Computed values

formula	system	method	mean transverse normal strain [%]
ilmenite-type LiNbO₃	uniaxially strained by +1.5% along [11̄00]	HSE	-0.423